First-principles data

Task: estimate the HSE06 hybrid DFT result for Cu₂CdGeSTe₃ (Cm).
Answer: shortest interatomic distance 2.287 angstrom